Calculated properties

| compound | symmetry | theory | result |
|---|---|---|---|
| Pd8CuGa2 | Immm | r²SCAN | mean Bader effective charge QB of Pd -0.21 e; mean Bader effective charge QB of Cu 0.27 e; mean Bader effective charge QB of Ga 0.70 e |
| Ca11Al14O32 | C2 | r²SCAN | mean Bader effective charge QB of Ca 1.62 e; mean Bader effective charge QB of Al 2.56 e; mean Bader effective charge QB of O -1.67 e |
| CrYbSb3 | #57 | r²SCAN | mean Bader effective charge QB of Yb 1.41 e; mean Bader effective charge QB of Cr 0.67 e; mean Bader effective charge QB of Sb -0.69 e |
| HfZnLa2O6 | #148 | r²SCAN | mean Bader effective charge QB of La 2.14 e; mean Bader effective charge QB of Zn 1.37 e; mean Bader effective charge QB of Hf 2.62 e; mean Bader effective charge QB of O -1.38 e |
| RuY2La2 | #12 | r²SCAN | mean Bader effective charge QB of La 0.64 e; mean Bader effective charge QB of Y 0.59 e; mean Bader effective charge QB of Ru -2.47 e |
| In2Sb3 | #166 | r2SCAN+rVV10 | mean Bader effective charge QB of In 0.43 e; mean Bader effective charge QB of Sb -0.28 e |
| SrBaSiSe4 | #11 | r2SCAN+rVV10 | mean Bader effective charge QB of Ba 1.45 e; mean Bader effective charge QB of Sr 1.56 e; mean Bader effective charge QB of Si 2.24 e; mean Bader effective charge QB of Se -1.32 e |
| Sr2MnV2O8(OH) | P21 | r2SCAN+U | mean Bader effective charge QB of Sr 1.69 e; mean Bader effective charge QB of Mn 1.89 e; mean Bader effective charge QB of V 2.26 e; mean Bader effective charge QB of O -1.16 e; mean Bader effective charge QB of H 0.65 e |
| thallium hexachloroplatinate | #225 | r2SCAN+rVV10 | mean Bader effective charge QB of Tl 0.79 e; mean Bader effective charge QB of Pt 1.07 e; mean Bader effective charge QB of Cl -0.44 e |
| VLiRb2Br6 | #12 | r2SCAN+U+rVV10 | mean Bader effective charge QB of Rb 0.87 e; mean Bader effective charge QB of Li 0.90 e; mean Bader effective charge QB of V 1.63 e; mean Bader effective charge QB of Br -0.71 e |
| dichromium carbide | #164 | r²SCAN | mean Bader effective charge QB of Cr 0.76 e; mean Bader effective charge QB of C -1.53 e |
| V3Nb3Sb2 | #25 | r²SCAN | mean Bader effective charge QB of Nb 0.34 e; mean Bader effective charge QB of V 0.47 e; mean Bader effective charge QB of Sb -1.22 e |
| Cs2Am(AsO4)2 | I41/amd | r²SCAN | mean Bader effective charge QB of Cs 0.89 e; mean Bader effective charge QB of Am 2.55 e; mean Bader effective charge QB of As 2.80 e; mean Bader effective charge QB of O -1.24 e |
| Y7PBr12 | #148 | r2SCAN+rVV10 | mean Bader effective charge QB of Y 1.73 e; mean Bader effective charge QB of P -2.73 e; mean Bader effective charge QB of Br -0.78 e |
| Hf3Ni2Au3 | P-62m | r²SCAN | mean Bader effective charge QB of Hf 1.76 e; mean Bader effective charge QB of Ni -1.00 e; mean Bader effective charge QB of Au -1.09 e |
| CdRhF5 | C2/c | r²SCAN | mean Bader effective charge QB of Cd 1.58 e; mean Bader effective charge QB of Rh 1.72 e; mean Bader effective charge QB of F -0.66 e |